Calculations on Im-3m Li(110) on P63mc AlN(11-20), fit 2 with r²SCAN+rVV10 (remark: this method failed a lab check: work of separation) yield a work of separation per unit area of 1.51 J m⁻².
Calculations on Sr3TiTa4O15 in Pc with r2SCAN meta-GGA yield a ρ_calc of 6.92 g cm⁻³, an energy relative to the most stable decomposition products of 34 meV per atom and an energy of cohesion of 6.97 eV/atom.
With r²SCAN+rVV10, we obtain for C12H11ClN2O3 in P21 a mean Bader effective charge QB of C of 0.25 e, a mean Bader effective charge QB of H of 0.23 e, a mean Bader effective charge QB of O of -1.22 e, a mean Bader effective charge QB of N of -0.84 e and a mean Bader effective charge QB of Cl of -0.24 e.
With r²SCAN+rVV10, we obtain for C6H11NO in C2/c a Vzz(O) of -13.8 ×10²¹ V/m², a (Vxx − Vyy)/Vzz at the O site of 0.48, an O quadrupolar coupling constant CQ (absolute value) of 8.54 MHz, a highest O NQR frequency of 2.46 MHz, a Vzz(N) of -6.95 ×10²¹ V/m² and a (Vxx − Vyy)/Vzz at the N site of 0.43.
With DFT (PBEsol), we obtain for La3CuTiSe7 in P63 a calculated direct gap Eg,dir of 1.361 eV.
Calculations on TlCeCu2F8 in I422 with r²SCAN+U yield an electron mass m* in the basal (ab) plane of 10 m_0 and an effective mass of electrons along the crystallographic c axis of 4.2 m_0.
With r²SCAN+rVV10, we obtain for Pa-3 SrN2O6(110) on a C2/m Zn2V2O7(021) substrate a work of separation per unit area of 0.56 J m⁻², a minimum atom–atom distance between film and substrate of 2.09 Å and an interface dipole Δ of -0.81 eV.
With r2SCAN meta-GGA, we obtain for CsCo3O6 in Cmcm a shear modulus G of 31 GPa and a Young's modulus of elasticity of 81 GPa.
With WC, we obtain for Y4AgZn (110) in P4/mmm (5.0 Å film) (remark: doubtful: it includes the strain energy of another functional's geometry) a surface energy γ of 1.00 J m⁻².
With r²SCAN shifted to the HSE06 gap, we obtain for Li2GeO3 (lithium metagermanate) in Cmc2_1 a n∞ of 1.67, an optical permittivity ε_opt of 2.80, a 589 nm refractive index of 1.69, a long-wavelength birefringence of 0.028, a refractive-index anisotropy at 589 nm of 0.029 and an Abbe value of 51. Measurements on Li2GeO3 (Cmc21) find a refractive index of 1.7 (at 589 nm).
Calculations on Zr5VRu4 in P4/mmm with r2SCAN meta-GGA yield a Bader volume averaged over Zr sites of 13.9 Å3, a Bader volume averaged over V sites of 18.9 Å3 and a Bader volume averaged over Ru sites of 22.1 Å3.
Calculations on MgGaVO4 in P41 with HSE06 hybrid DFT yield a calculated lowest direct bandgap of 3.25 eV.
With r2SCAN meta-GGA, we obtain for CaYPt2 in P4/mmm an ε″ (interband, 3 eV) of 5.9 and an ε″ (interband, 5 eV) of 6.7.
With r²SCAN0, we obtain for GdCuF6 in R-3m a largest on-site spin moment of 6.806 μ_B.
With r²SCAN with HSE06 band edges, we obtain for a vacant Sr site in SrCaO2 in I4_1/amd a (−1/−2) CTL above the VBM of 1.48 eV and a (−1/−2) CTL below the CBM of 3.54 eV.
With r²SCAN + spin-orbit coupling, we obtain for BeGeAs2 in I-42d (remark: The undoped crystal's own electrons and holes change the coefficient by 10 μV/K or more up to 10¹⁸ per cm³ at 900 K, and the second set's often at heavier doping and lower temperature too. Those values hang on the gap, and on giving electrons and holes the same relaxation time. r2SCAN usually makes a gap too narrow. HSE06 gives these bands a gap of 1.19 eV) an intrinsic Seebeck coefficient along the a axis at 600 K of -23 uV/K, an intrinsic Seebeck coefficient along the a axis at 900 K of -2 uV/K, a c-axis Seebeck coefficient αc (undoped, T = 600 K) of 267 uV/K and a c-axis Seebeck coefficient αc (undoped, T = 900 K) of 195 uV/K.
With HSE06 hybrid DFT, we obtain for Ba2OClF in P3m1 a calculated lowest direct bandgap of 5.01 eV and a calculated band gap including spin-orbit coupling of 4.70 eV.
With optB86b-vdW, we obtain for substitutional S on the Se site (8-fold site) in Pd3Se2 in Cmcm (1 in 12) a density of electronic states g(E) within roughly 0.4 eV on either side of the Fermi level of 0.629 states/eV per atom.
With r²SCAN+rVV10, we obtain for Cs3AsCl6 in P2_1/c a Vzz(As) of 0.55 ×10²¹ V/m², a (Vxx − Vyy)/Vzz at the As site of 0.67, an As quadrupolar coupling constant CQ (absolute value) of 4.16 MHz and a highest As NQR frequency of 2.23 MHz.
Calculations on Sn3(PO4)2 (stannous phosphate) in C2/c with r2SCAN meta-GGA yield an E(VB) − E(VB−1) of 0.00 eV.
With PET-OMat-S (machine-learned potential), we obtain for NpIr2Si2 in P4/nmm (+2.25% uniaxial strain along [001]) (remark: not the ground state) a strain-induced change in total energy of 4.656 meV per atom and a uniaxial stress (+ tensile, − compressive) of 3.815 GPa.
With r2SCAN meta-GGA, we obtain for VFe2Pd6 in Fmmm a relative change in magnetic moment per unit volumetric strain, (dM/M)/(dV/V) of 0.56 and a hydrostatic bulk modulus of 170 GPa.
With r²SCAN+U, we obtain for ZnVP2O7 in P-1 a Curie–Weiss θ of -12 K.
Calculations on BaAl2S4 (barium thioaluminate) in Cccm (at 300 K) with r²SCAN+rVV10 yield a cubic anharmonicity of the forces at classical thermal amplitudes as a percentage of the harmonic term of 17, a percentage share of four-phonon interactions in the scattering of heat-conducting phonons of 7 and an off-diagonal contribution to lattice thermal conductivity in percent of 3.
With HSE06 hybrid DFT, we obtain for Ag3Si in C2/m a calculated band-gap energy of 0.00 eV.
With r²SCAN+rVV10, we obtain for Na2TbPuTe4 in P2/m an electron effective mass me* along the b direction of 5.2 m_0, an electron effective mass in a direction tilted 5 degrees from the a axis of 12 m_0 and an electron effective mass in a direction tilted 5 degrees from the perpendicular to the ab plane of 19 m_0.
With DFT (PBEsol), we obtain for Sc8SiC5 in I-4 an average volume per atom of 14.1 Å³ per atom.
Calculations on Ta3Te2 (10-10) in R32 with r2SCAN meta-GGA yield a surface energy γ of 0.11 J m⁻².
With HSE06 hybrid DFT, we obtain for TlSnVI6 in P312 a calculated band-gap energy of 0.60 eV.
With r2SCAN meta-GGA, we obtain for FeNi2Al3 in P4/mmm a relative change in magnetic moment per unit volumetric strain, (dM/M)/(dV/V) of 4.36 and a hydrostatic bulk modulus of 156 GPa.
With r2SCAN meta-GGA, we obtain for YTiIr in P4/nmm a net magnetic moment μ of 0.00 Bohr magnetons per atom.
Calculations on Cs3LiPu2S6 in C2/m with r²SCAN+rVV10 yield a shortest Pu–S bond length of 2.70 Å, a shortest Li–S bond length of 2.81 Å and a shortest Cs–S bond length of 3.42 Å.